Simulation summary

| crystal | space group | functional | total magnetic moment [μB/formula unit] |
|---|---|---|---|
| CrMoN2 | P63/mmc, no. 194 | r2SCAN | 0.00 |
| BaF6Te | R-3m, no. 166 | r2SCAN | 0.00 |
| InPd2PtTl2 | Cmmm, no. 65 | r2SCAN | 0.00 |
| BiNi8Sc3 | P3m1, no. 156 | r2SCAN | 0.00 |